First-principles data

We ran optB88-vdW on HfZr2CN2 [I4mm] and found that its mean density of states in a window of roughly ±0.2 eV centred on E_F is 0.266 states/eV per atom.